Simulation summary

Calculations on copper-site vanadium in Cu₂CdGeTe₂Se₂ [C2, no. 5] (in the growth that favours it most) with r2SCAN+rVV10 with HSE06 band edges (remark: further charges may be stable) yield a formation energy for E_F in the middle of the band gap of 1.81 eV.
With r2SCAN+rVV10 with HSE06 band edges, we obtain for the Sᵢ defect in KCuS [Pnma, no. 62] (in the growth that favours it most) (remark: further charges may be stable) a formation energy for E_F in the middle of the band gap of 1.61 eV.
Calculations on the Ti_{Zn} defect in LN-type zinc metatitanate (in the growth that favours it most) with r2SCAN with HSE06 band edges (remark: further charges may be stable) yield a formation energy for E_F in the middle of the band gap of -1.70 eV.
Calculations on the Al_{Zn} defect in orthorhombic copper zinc silicon selenide (in the growth that favours it most) with r2SCAN with HSE06 band edges yield a formation energy for E_F in the middle of the band gap of 0.88 eV.
Calculations on N on S's site in Cu2HgIn2S5 [Cm] (site 2a at 0.29 0 0.53, in the growth that favours it most) with r2SCAN with HSE06 band edges yield a formation energy for E_F in the middle of the band gap of 3.01 eV.
Calculations on Hf on Sc's site in Sc2S3 [Fddd] (site 16g at 0.12 0.12 0.04, in the growth that favours it most) with r2SCAN with HSE06 band edges (remark: further charges may be stable) yield a formation energy for E_F in the middle of the band gap of -0.93 eV.
With r2SCAN with HSE06 band edges, we obtain for the Rbᵢ defect in RbH₂PO₃ (rubidium dihydrogen phosphite) [P2₁/c, no. 14] (in equilibrium with the phases into which the crystal would decompose) (remark: further charges may be stable) a formation energy for E_F in the middle of the band gap of 1.56 eV.
Calculations on Tl vacancy in TlAlSiO4 [Pnma] (in the growth that favours it most) with r2SCAN with HSE06 band edges (remark: further charges may be stable) yield a formation energy for E_F in the middle of the band gap of 0.81 eV.
With r2SCAN with HSE06 band edges, we obtain for Si on B's site in CuBSeS [Cc] (in the growth that favours it most) a formation energy for E_F in the middle of the band gap of 1.79 eV.
With r2SCAN with HSE06 band edges, we obtain for Li on Ca's site in CaBi2HfO6 [R3] (in the growth that favours it most) (remark: further charges may be stable) a formation energy for E_F in the middle of the band gap of -0.23 eV.
With r2SCAN with HSE06 band edges, we obtain for the Laᵢ defect in LaVO₄ (lanthanum vanadate) [P2₁/c, no. 14] (in the growth that favours it most) a formation energy for E_F in the middle of the band gap of 1.48 eV.
Calculations on interstitial S in Ta2PdS6 [C2/m] (in the growth that favours it most) with r2SCAN+rVV10 with HSE06 band edges (remark: further charges may be stable) yield a formation energy for E_F in the middle of the band gap of 1.50 eV.